First-principles data

When Ca₃SbP (R3c, No. 161) is calculated with r2SCAN+rVV10, the energy above hull is 39 meV/atom, the cohesive energy is 3.85 eV/atom, the density is 2.92 g/cm³ and the formation energy with spin-orbit coupling is -1.249 eV/atom.

We ran r2SCAN+rVV10 on C₁₄H₁₀CuN₆O₄ (Cc, No. 9) and found that its magnetic moment is 0.0 μB/atom.

When holes in Cu2Nb8O21 (C2/m) is calculated with r2SCAN with spin–orbit coupling (remark: The undoped crystal's own electrons and holes change the coefficient by 10 μV/K or more up to 10¹⁸ per cm³ at 600 K and up to 10¹⁹ at 900 K, and the second set's often at heavier doping and lower temperature too. Those values, of which some even have their sign reversed, hang on the gap, and on giving electrons and holes the same relaxation time. r2SCAN usually makes a gap too narrow. HSE06 gives these bands a gap of 2.09 eV; The holes are so heavy that they may hop rather than move in bands, which the calculation assumes), the highest power factor over relaxation time (300 K) is 8.7 ×10¹⁰ W/(m K² s), the highest power factor over relaxation time (600 K) is 7.8 ×10¹⁰ W/(m K² s) and the highest power factor over relaxation time (900 K) is 6.4 ×10¹⁰ W/(m K² s).

We ran r²SCAN on SrGa₂Sn₃ (Pmn2₁, No. 31) and found that its density is 5.80 g/cm³ and its energy above competing phases is -13 meV/atom.

We ran optB88-vdW on a neutral V_S center (next to 1 Bi and 2 Sb) in a sheet of Bi₂Sb₂S₃Te₃ (20-atom cell) and found that its ionization potential is 4.9 eV.

We ran r2SCAN+rVV10 on C₃H₉AsN₆O₄(011) surface (P-1, No. 2) (H termination above H₂O₂, from the bulk band edges) and found that its surface ionization energy is 6.3 eV.

We ran r2SCAN shifted to the HSE06 gap on Ba₂HfO₂S₂ (I4/mmm, No. 139) and found that its refractive index at 589 nm (across c) is 2.25 and its refractive index at 589 nm (along c) is 2.36.

When scheelite-type HfGeO₄(112) covered by Pb(001) is calculated with r2SCAN+rVV10 (remark: this method failed a lab check: a work of adhesion's change between two substrates), the work of separation is 0.96 J/m², the work of adhesion (at most twice the metal's surface energy) is 0.93 J/m² and the contact angle is 0 degrees.

When FeIr₂Ga (Fm-3m, No. 225) (at 6 GPa) is calculated with r²SCAN, the density of states within about 0.2 eV of the Fermi level is 0.577 states/eV per atom, the mean Fermi velocity is 2.662 10⁵ m/s, the spin polarisation near the Fermi level is -70.24 %, the elastic constant C12 is 251.9 GPa, the elastic constant C44 is 140.9 GPa and the largest spin moment on one atom is 3.347 μB.

When the (11-20) surface of YCo2Zn (R3m) (8.0 Å film) is calculated with r²SCAN, the density of states within about 0.2 eV of the Fermi level is 0.655 states/eV per atom, the spin polarisation near the Fermi level is -19.25 % and the largest spin moment on one atom is 1.693 μB.

When Hg₃SnTe₂F₆ (P-3m1, No. 164) is calculated with HSE06+D3, the magnetic moment is 0.0 μB/atom.

We ran HSE06 with spin–orbit coupling on electrons in CuMgInTe3 (Cm) and found that its Seebeck coefficient at 900 K (doping 1e+18 per cm³) is -511 μV/K, its Seebeck coefficient at 900 K (doping 1e+19 per cm³) is -324 μV/K and its Seebeck coefficient at 900 K (doping 1e+20 per cm³) is -176 μV/K.

When ZrTi₂AuN (P4/mmm, No. 123) is calculated with r²SCAN, the quadrupole coupling size (Ti) is 46.6 MHz, the highest NQR line (Ti) is 9.97 MHz, the field gradient Vzz (N) is 0.45 ×10²¹ V/m², the field gradient's asymmetry (N) is 0.00, the quadrupole coupling size (N) is 0.221 MHz and the highest NQR line (N) is 0.166 MHz.

When Rb4ZrTiAs4 (I222) is calculated with r2SCAN+SOC, the formation energy is -0.8 eV/atom.

When CaSc₂MgAu₄ (R-3m, No. 166) is calculated with r²SCAN, the states at the Fermi level per eV per atom of its element (Ca 3d) is 0.41, the states at the Fermi level per eV per atom of its element (Sc 3d) is 0.98 and the states at the Fermi level per eV per atom of its element (Au 5d) is 0.070.

When CuMgF₆ (R-3, No. 148) is calculated with r2SCAN and HSE06, the highest polar longitudinal frequency is 643 cm-1.

We ran r²SCAN on ScPd₆Au₂ (P4₂/mnm, No. 136) and found that its interband ε2 (0.5 eV) is 64, its interband ε2 (0.75 eV) is 38, its interband ε2 (1 eV) is 32, its interband ε2 (1.25 eV) is 25, its interband ε2 (1.5 eV) is 23 and its interband ε2 (2 eV) is 20.

We ran r2SCAN+rVV10 on PdTe₂/ML ZrSe₂ and found that its unrelaxed work of separation is 0.276 J/m², its spacing is 3.331 Å, its work function of the contact is 4.792 eV and its change of vacuum level on adding the sheet is 0.416 eV.

When HfNiGa2 (I4mm) is calculated with r²SCAN, the absorption of a small sphere in water (400 to 700 nm) is 10 μm²/μm³ and the absorption of a small sphere in water (700 to 1350 nm) is 4.1 μm²/μm³.

When potassium manganate (K₂MnO₄) (Pnma, No. 62) is calculated with r2SCAN+U shifted to the HSE06 gap, the refractive index at long wavelengths is 1.87, the electronic permittivity is 3.51, the refractive index at 589 nm is 2.04, the birefringence at long wavelengths is 0.044, the birefringence at 589 nm is 0.062 and the onset of direct absorption at 1 per μm is 1.95 eV.

We ran HSE06 with spin–orbit coupling on PbBi4Te7 (P-3m1) and found that its undoped conductivity over relaxation time (300 K) is 0.29 ×10¹⁸ per Ω m s, its undoped conductivity over relaxation time (600 K) is 2.0 ×10¹⁸ per Ω m s and its undoped conductivity over relaxation time (900 K) is 4.3 ×10¹⁸ per Ω m s.

We ran r²SCAN on ScZrAuIn (P4mm) and found that its elastic constant (C11) is 131 GPa, its elastic constant (C12) is 74.1 GPa, its elastic constant (C13) is 91.5 GPa, its elastic constant (C33) is 138 GPa, its elastic constant (C44) is 62.8 GPa and its elastic constant (C66) is 42.6 GPa.

We ran r2SCAN with HSE06 band edges on a Zn/amorphous Al₂O₃ gate stack (remark: a learned potential made the glass; doubtful) and found that its hole barrier is 4.47 eV.

We ran r²SCAN on B2 ScCo(110) surface (ScCo termination above ScCo) and found that its moment within spheres of topmost atoms (Co) is 1.38 μB.

We ran r2SCAN shifted to the HSE06 gap on TlY(AsO₄)₂ (I-4m2, No. 119) and found that its refractive index at 589 nm (across c) is 1.94 and its refractive index at 589 nm (along c) is 2.02.

We ran r2SCAN+rVV10 on Ir₂Te₂BrCl (Pmm2, No. 25) and found that its states at the Fermi level is 0.049 per eV per atom.

When sodium tetrafluoroaurate (NaAuF₄) (I4/mcm, No. 140) is calculated with r²SCAN (remark: without LO-TO splitting), the highest zone-center phonon is 580 cm-1.

We ran r²SCAN on Ti₅Ge (Cmmm, No. 65) and found that its formation energy is -0.3 eV/atom.

We ran r²SCAN on Ru₂Si (Pnma, No. 62) and found that its computed band gap is 0.0 eV.

When Ca2Ni7GaP3 (I-4m2) is calculated with r²SCAN, the shear modulus is 59.3 GPa, the Young's modulus is 156 GPa, the Poisson ratio is 0.32, the density is 6.08 g/cm³, the hydrostatic bulk modulus is 140 GPa and the universal anisotropy index is 0.95.

When C₁₀H₁₀Cl₂N₂Pd (C2/m, No. 12) is calculated with HSE06+BSE, the energy of the lowest bright exciton is 3.315 eV.

We ran r²SCAN on LiEu₂IrO₆(001) surface (P2₁/c, No. 14) (a half layer of Eu₂O₂ termination above 2 O, LiIr, 2 O, Eu₂O₂ and 2 O) and found that its surface energy is 1.5 J/m2.